Computed values

compound	symmetry	method	result
KCuAuBr6	P1	r2SCAN+U+rVV10	volume of the unit cell 281.7 Å³; number of formula units Z 1; volume per atom 31.30 Å³
tetragonal Ba₂MgS₂Br₂	I4/mmm	r2SCAN+rVV10	volume of the unit cell (14 atoms) 404.3 Å³
monoclinic Pd₄BiSb	C2/m	r²SCAN	volume of the unit cell (Z = 2) 215.3 Å³
monoclinic In₃AlN₃P	Cm	PET-OMat-S (machine-learned potential)	volume of the unit cell (Z = 2) 266.7 Å³
triclinic SrC₂	P1̄	PET-OMAD-S (machine-learned potential)	volume of the unit cell (Z = 1) 56.56 Å³
monoclinic K₂Cd₂SnTe₄	C2/m	r2SCAN+rVV10	volume of the unit cell 615.8 Å³; number of atoms in the cell 18
rhombohedral In₄GaN₂Sb₃	R3m	PBEsol	volume of the unit cell (hexagonal axes, Z = 3) 745.2 Å³; volume per atom 24.84 Å³
LiNiAlGe	I4/mmm	r²SCAN	volume of the unit cell (Z = 4) 205.8 Å³